Calculated properties

NaLi3SiS4 [Cc, #9]; r2SCANh; cell volume V (Z = 4): 707.4 Å³
Mg3Al2Si6O18 [Cccm]; r²SCAN; volume of the conventional unit cell: 1527 Å³; number of atoms in the cell: 116
tin selenide [I4/mmm, #139]; LDA; volume of the conventional unit cell: 104.6 Å³; number of formula units Z: 2; volume per atom: 26.14 Å³
VCr [Pm-3m, #221]; SevenNet-l3i5 (machine-learned potential); cell volume V (2 atoms): 24.87 Å³
Sr4Cu3Pd [Pm, #6]; PBEsol; unit cell volume (Z = 1): 242.1 Å³; volume per atom: 30.26 Å³
Th3P4-type La3Te4; HSE06+D3; unit-cell volume: 843.1 Å³; number of formula units Z: 4
Au3Ga [Pm-3m, #221]; PBEsol; unit cell volume: 66.91 Å³; number of formula units Z: 1
LaCoPbGeSi [Imm2, #44]; AM05; cell volume V: 199.5 Å³; number of formula units Z: 2